DFT results

| crystal | symmetry | case | functional | remark | theoretical band gap E_g [eV] | experiment |
|---|---|---|---|---|---|---|
| potassium cerium hafnium sulfide K4Ce3HfS8 | R-3m | - | r2SCAN+rVV10 | - | 0.00 | - |
| ordered NaIn2I0.5Cl2.5 | C2/m | - | r2SCANh | - | 2.33 | - |
| PbxMg1−xS (x = 0.255) | Fm-3m | configurationally random alloy | HSE06 | - | 2.58 | - |
| barium hexafluorozirconate | Cmme | - | HSE06 | - | 8.72 | - |
| TlSe-type thallium indium diselenide | - | r2SCAN+rVV10 optimized structure | CAM-B3LYP | - | 3.48 | band gap 1.2 eV (indirect) |
| potassium cobalt oxide KCoO2 | P4/nmm | - | r2SCAN+rVV10 | not the ground state | 0.92 | - |
| GaBP2 | R3m | - | PBEsol | - | 0.29 | - |
| Ba4Ge3O10 | I4/mmm | +1.5% uniaxial strain parallel to [110] | HSE06 | - | 2.01 | - |
| InFeIr2 intermetallic | Pm-3m | - | PBEsol | - | 0.00 | - |
| C14H26Mo2N3NaO17 | P1 | - | HSE06 | - | 3.68 | - |
| beryllium zinc telluride BeZn2Te3 | P3m1 | - | r2SCAN | - | 2.29 | - |
| CeAcN2I | P21/m | - | HSE06 | - | 2.60 | - |
| Ba3SrTaNbO9 | P3m1 | +2% (0001) biaxial strain | HSE06 | - | 4.54 | - |
| zirconium vanadium germanide ZrVGe | I4/mmm | - | r2SCAN | - | 0.00 | - |
| Ag10In3 intermetallic | P63/m | - | r2SCAN | - | 0.00 | - |
| CmI2Br | C2/m | - | HSE06 | - | 3.77 | - |